Within r²SCAN+rVV10, orthorhombic CsEuSiS₄ (P2₁2₁2₁, #19) (T/K = 600) is found to have a median MFP of heat-carrying phonons of 8.5 nm, a median speed of heat-carrying phonons of 1.6 km s⁻¹ and a median τ of heat-carrying phonons of 4.9 ps.
Within r²SCAN+U, Sc3CrO6 (R-3) (at 300 K) is found to have a median MFP of heat-carrying phonons of 62 nm, a median speed of heat-carrying phonons of 4.4 km s⁻¹ and a median τ of heat-carrying phonons of 13 ps.
matlockite-type BaClF (P4/nmm) (at 600 K) was studied in r2SCAN, where its median MFP of heat-carrying phonons equals 6.6 nm, its median speed of heat-carrying phonons equals 1.9 km s⁻¹ and its median τ of heat-carrying phonons equals 3.4 ps.
Within r2SCAN, monoclinic LuY₃O₆ (C2, #5) (T/K = 600) is found to have a median MFP of heat-carrying phonons of 59 nm, a median speed of heat-carrying phonons of 3.1 km s⁻¹ and a median τ of heat-carrying phonons of 17 ps.